First-principles data

Sc2FeRuRh4B2 [P4/mbm] was studied in r2SCAN, where its EFG tensor eigenvalue Vzz for Sc equals -2.25 ×10²¹ V/m², its EFG asymmetry parameter η at the Sc site equals 0.84, its magnitude of the Sc quadrupole coupling constant equals 12.0 MHz, its highest-frequency Sc NQR line equals 2.37 MHz, its EFG tensor eigenvalue Vzz for Fe equals -1.54 ×10²¹ V/m² and its EFG asymmetry parameter η at the Fe site equals 0.00.
Ag2BiV3S6 [P-62m] was studied in r2SCAN, where its EFG tensor eigenvalue Vzz for V equals -4.68 ×10²¹ V/m², its EFG asymmetry parameter η at the V site equals 0.35, its magnitude of the V quadrupole coupling constant equals 5.89 MHz and its highest-frequency V NQR line equals 1.25 MHz.
Within r²SCAN+U, Na3Ni(AsO4)(CO3) [P21/m] is found to have an EFG tensor eigenvalue Vzz for As of -1.08 ×10²¹ V/m², an EFG asymmetry parameter η at the As site of 0.12, a magnitude of the As quadrupole coupling constant of 8.12 MHz and a highest-frequency As NQR line of 4.07 MHz.
Within r2SCAN, Sr3Ca4Sn3N2 [Cmmm] is found to have an EFG tensor eigenvalue Vzz for N of -0.78 ×10²¹ V/m², an EFG asymmetry parameter η at the N site of 0.31, a magnitude of the N quadrupole coupling constant of 0.384 MHz and a highest-frequency N NQR line of 0.318 MHz.
Within r2SCAN, CaRhSn2 [Cmcm] is found to have an EFG tensor eigenvalue Vzz for Sn of 14.3 ×10²¹ V/m² and an EFG asymmetry parameter η at the Sn site of 0.31.
LaCuGeF [P4/nmm] was studied in r2SCAN, where its EFG tensor eigenvalue Vzz for La equals 2.53 ×10²¹ V/m², its EFG asymmetry parameter η at the La site equals 0.00, its magnitude of the La quadrupole coupling constant equals 12.6 MHz, its highest-frequency La NQR line equals 2.70 MHz, its EFG tensor eigenvalue Vzz for Cu equals 0.28 ×10²¹ V/m² and its EFG asymmetry parameter η at the Cu site equals 0.00.
KMgAlSb2 [C2/m] was studied in r²SCAN+rVV10, where its EFG tensor eigenvalue Vzz for K equals -0.60 ×10²¹ V/m², its EFG asymmetry parameter η at the K site equals 0.67, its magnitude of the K quadrupole coupling constant equals 0.870 MHz, its highest-frequency K NQR line equals 0.467 MHz, its EFG tensor eigenvalue Vzz for Mg equals -0.70 ×10²¹ V/m² and its EFG asymmetry parameter η at the Mg site equals 0.64.
CrSnSe2 [R-3m] was studied in r2SCAN, where its EFG tensor eigenvalue Vzz for Cr equals 0.53 ×10²¹ V/m², its EFG asymmetry parameter η at the Cr site equals 0.61, its magnitude of the Cr quadrupole coupling constant equals 1.93 MHz, its highest-frequency Cr NQR line equals 1.02 MHz, its EFG tensor eigenvalue Vzz for Sn equals 7.78 ×10²¹ V/m² and its EFG asymmetry parameter η at the Sn site equals 0.18.
SnGe2As4 [P-42m] was studied in r²SCAN+rVV10, where its EFG tensor eigenvalue Vzz for As equals -7.37 ×10²¹ V/m², its EFG asymmetry parameter η at the As site equals 0.52, its magnitude of the As quadrupole coupling constant equals 55.4 MHz and its highest-frequency As NQR line equals 28.9 MHz.
Rb2BaNp2O7 [I4/mmm] was studied in r²SCAN+U, where its EFG tensor eigenvalue Vzz for Rb equals -1.33 ×10²¹ V/m², its EFG asymmetry parameter η at the Rb site equals 0.03, its magnitude of the Rb quadrupole coupling constant equals 4.31 MHz, its highest-frequency Rb NQR line equals 2.15 MHz, its EFG tensor eigenvalue Vzz for Ba equals -1.96 ×10²¹ V/m² and its EFG asymmetry parameter η at the Ba site equals 0.03.
Sr2Rh4PtB4 [Fmmm] was studied in r2SCAN, where its EFG tensor eigenvalue Vzz for Sr equals -9.11 ×10²¹ V/m², its EFG asymmetry parameter η at the Sr site equals 0.85, its magnitude of the Sr quadrupole coupling constant equals 67.2 MHz, its highest-frequency Sr NQR line equals 10.5 MHz, its EFG tensor eigenvalue Vzz for B equals 0.61 ×10²¹ V/m² and its EFG asymmetry parameter η at the B site equals 0.56.
Within r²SCAN+rVV10, H2BOF3·H2O [P2_1/c] is found to have an EFG tensor eigenvalue Vzz for B of 0.28 ×10²¹ V/m², an EFG asymmetry parameter η at the B site of 0.98, a magnitude of the B quadrupole coupling constant of 0.272 MHz and a highest-frequency B NQR line of 0.156 MHz.
TaMoGaC [P-3m1] was studied in r2SCAN, where its EFG tensor eigenvalue Vzz for Ta equals 11.5 ×10²¹ V/m², its EFG asymmetry parameter η at the Ta site equals 0.00, its magnitude of the Ta quadrupole coupling constant equals 878 MHz, its highest-frequency Ta NQR line equals 188 MHz, its EFG tensor eigenvalue Vzz for Mo equals 0.30 ×10²¹ V/m² and its EFG asymmetry parameter η at the Mo site equals 0.00.
Within r²SCAN+rVV10, C16H20CuN14 [P-1] is found to have an EFG tensor eigenvalue Vzz for Cu of -8.50 ×10²¹ V/m², an EFG asymmetry parameter η at the Cu site of 0.07, a magnitude of the Cu quadrupole coupling constant of 45.2 MHz and a highest-frequency Cu NQR line of 22.6 MHz.
dinickel boride [P-1] was studied in r2SCAN, where its EFG tensor eigenvalue Vzz for B equals 0.17 ×10²¹ V/m², its EFG asymmetry parameter η at the B site equals 0.90, its magnitude of the B quadrupole coupling constant equals 0.162 MHz and its highest-frequency B NQR line equals 0.092 MHz.
Within r2SCAN, Y4MnSn8 [Pmm2] is found to have an EFG tensor eigenvalue Vzz for Mn of 0.98 ×10²¹ V/m², an EFG asymmetry parameter η at the Mn site of 0.59, a magnitude of the Mn quadrupole coupling constant of 7.84 MHz and a highest-frequency Mn NQR line of 2.22 MHz.
RhBi [Pnma] was studied in r2SCAN, where its EFG tensor eigenvalue Vzz for Rh equals 1.49 ×10²¹ V/m², its EFG asymmetry parameter η at the Rh site equals 0.63, its EFG tensor eigenvalue Vzz for Bi equals 29.6 ×10²¹ V/m², its EFG asymmetry parameter η at the Bi site equals 0.70, its magnitude of the Bi quadrupole coupling constant equals 302 MHz and its highest-frequency Bi NQR line equals 48.4 MHz.
Within r2SCAN, V2Rh2Pd [P4/mbm] is found to have an EFG tensor eigenvalue Vzz for Pd of -1.52 ×10²¹ V/m², an EFG asymmetry parameter η at the Pd site of 0.16, a magnitude of the Pd quadrupole coupling constant of 24.2 MHz and a highest-frequency Pd NQR line of 7.23 MHz.
Within r2SCAN, Mn2FeB2 [P4/mbm] is found to have an EFG tensor eigenvalue Vzz for B of -0.06 ×10²¹ V/m², an EFG asymmetry parameter η at the B site of 0.87, a magnitude of the B quadrupole coupling constant of 0.064 MHz and a highest-frequency B NQR line of 0.036 MHz.
Within r²SCAN+rVV10, C6H8N2O4 [P21/c] is found to have an EFG tensor eigenvalue Vzz for N of -9.04 ×10²¹ V/m², an EFG asymmetry parameter η at the N site of 0.48, a magnitude of the N quadrupole coupling constant of 4.47 MHz and a highest-frequency N NQR line of 3.88 MHz.
ThS2Br2 [C2/m] was studied in r²SCAN+rVV10, where its EFG tensor eigenvalue Vzz for Th equals 7.30 ×10²¹ V/m², its EFG asymmetry parameter η at the Th site equals 0.24, its magnitude of the Th quadrupole coupling constant equals 549 MHz, its highest-frequency Th NQR line equals 163 MHz, its EFG tensor eigenvalue Vzz for Br equals -9.21 ×10²¹ V/m² and its EFG asymmetry parameter η at the Br site equals 0.74.
Within r2SCAN, Nb6WPt [I4/mmm] is found to have an EFG tensor eigenvalue Vzz for W of -39.9 ×10²¹ V/m² and an EFG asymmetry parameter η at the W site of 0.00.
TiMoGe4 [C2/m] was studied in r2SCAN, where its EFG tensor eigenvalue Vzz for Ti equals -1.47 ×10²¹ V/m², its EFG asymmetry parameter η at the Ti site equals 0.46, its magnitude of the Ti quadrupole coupling constant equals 8.77 MHz, its highest-frequency Ti NQR line equals 1.84 MHz, its EFG tensor eigenvalue Vzz for Mo equals -1.94 ×10²¹ V/m² and its EFG asymmetry parameter η at the Mo site equals 0.34.
Ba3Zn2In2Sn4 [P-3m1] was studied in r2SCAN, where its EFG tensor eigenvalue Vzz for Zn equals 9.28 ×10²¹ V/m², its EFG asymmetry parameter η at the Zn site equals 0.00, its magnitude of the Zn quadrupole coupling constant equals 27.4 MHz, its highest-frequency Zn NQR line equals 8.21 MHz, its EFG tensor eigenvalue Vzz for In equals 4.56 ×10²¹ V/m² and its EFG asymmetry parameter η at the In site equals 0.00.
YSc2Ni2 [P4/mbm] was studied in r2SCAN, where its EFG tensor eigenvalue Vzz for Y equals 3.43 ×10²¹ V/m², its EFG asymmetry parameter η at the Y site equals 0.00, its EFG tensor eigenvalue Vzz for Sc equals 3.47 ×10²¹ V/m², its EFG asymmetry parameter η at the Sc site equals 0.57, its magnitude of the Sc quadrupole coupling constant equals 18.5 MHz and its highest-frequency Sc NQR line equals 3.82 MHz.
Within r2SCAN, NaYP4O12 [P2_1/c] is found to have an EFG tensor eigenvalue Vzz for Na of 0.74 ×10²¹ V/m², an EFG asymmetry parameter η at the Na site of 0.82, a magnitude of the Na quadrupole coupling constant of 1.87 MHz, a highest-frequency Na NQR line of 1.04 MHz, an EFG tensor eigenvalue Vzz for Y of 5.47 ×10²¹ V/m² and an EFG asymmetry parameter η at the Y site of 0.62.
Within r2SCAN, Mg8RhGe2 [C2/m] is found to have an EFG tensor eigenvalue Vzz for Rh of 4.77 ×10²¹ V/m², an EFG asymmetry parameter η at the Rh site of 0.77, an EFG tensor eigenvalue Vzz for Ge of -1.59 ×10²¹ V/m², an EFG asymmetry parameter η at the Ge site of 0.72, a magnitude of the Ge quadrupole coupling constant of 7.54 MHz and a highest-frequency Ge NQR line of 1.20 MHz.